| Formula | Space group | Functional | Result |
|---|---|---|---|
| Rb3CaCd2F9 | P-3m1 | DFT (r2SCAN) | closest Cd–F contact distance 2.21 angstrom; closest Ca–F contact distance 2.22 angstrom; closest Rb–F contact distance 3.09 angstrom |
| Cs3GaBr4 | Pmn21 | r2SCAN+rVV10 | closest Ga–Br contact distance 2.72 angstrom; closest Cs–Br contact distance 3.55 angstrom |